Computed values

1. cubic magnesium germanide: GGA-PBE unit cell volume 267.0 Å³, number of atoms in the cell 12
2. C12H14N2O6P2Zn (space group P-1): r2SCAN+rVV10 unit cell volume (74 atoms) 692.6 Å³